{"compound": "CrWSi4", "space_group": "F222", "method": "optB88-vdW", "conventional cell volume [Å³]": 313.5, "number of atoms in the cell": 24, "volume per atom [Å³]": 13.06}
{"compound": "La5KS8", "space_group": "I-4", "method": "r²SCAN", "unit cell volume [Å³]": 684.6, "number of atoms in the cell": 28}
{"compound": "Lu4ZrAg5", "space_group": "P4/mmm", "method": "r²SCAN", "cell volume (10 atoms) [Å³]": 217.1}
{"compound": "antiperovskite Sr3SnO", "space_group": "Pm-3m", "method": "PBEsol", "conventional cell volume (5 atoms) [Å³]": 132.6}
{"compound": "RbNaSr2Ru6As6", "space_group": "P4mm", "method": "r2SCAN+rVV10", "unit cell volume (16 atoms) [Å³]": 333.8}
{"compound": "NiPt3Ag2Cu2Al8", "space_group": "Fmm2", "method": "PBEsol", "volume of the unit cell (Z = 4) [Å³]": 919.5, "volume per atom [Å³]": 14.37}
{"compound": "CaPdSi2Ge", "space_group": "I4mm", "method": "r2SCAN+rVV10+SOC", "volume of the unit cell [Å³]": 181.8, "number of formula units Z": 2, "volume per atom [Å³]": 18.18}
{"compound": "YCuSe2", "space_group": "P3m1", "method": "r²SCAN", "unit-cell volume (Z = 1) [Å³]": 92.32, "volume per atom [Å³]": 23.08}
{"compound": "Au10InBi", "space_group": "C2", "method": "PET-OMat-S (machine-learned potential)", "cell volume V [Å³]": 462.2, "number of formula units Z": 2}
{"compound": "FrInP2S7", "space_group": "C2", "method": "r2SCAN+rVV10", "unit cell volume [Å³]": 583.2, "number of atoms in the cell": 22, "volume per atom [Å³]": 26.51}
{"compound": "Zr3ScFeCo3", "space_group": "C2/c", "method": "r²SCAN", "unit-cell volume [Å³]": 517.5, "number of formula units Z": 4}
{"compound": "Pd3Pb2S2", "space_group": "Pmma", "method": "PBE", "cell volume V (Z = 2) [Å³]": 304.9, "volume per atom [Å³]": 21.78}
{"compound": "LiInSnTe3Se", "space_group": "P1", "method": "HSE06", "unit cell volume (Z = 1) [Å³]": 235.1}
{"compound": "CaIrP", "space_group": "Pnma", "method": "r²SCAN", "unit cell volume [Å³]": 204.8, "number of formula units Z": 4, "volume per atom [Å³]": 17.07}
{"compound": "ZrTi3NbN5", "space_group": "I4mm", "method": "r²SCAN", "cell volume V (20 atoms) [Å³]": 207.7, "volume per atom [Å³]": 10.38}
{"compound": "W4BS", "space_group": "I-4m2", "method": "AM05", "unit cell volume (12 atoms) [Å³]": 167.7}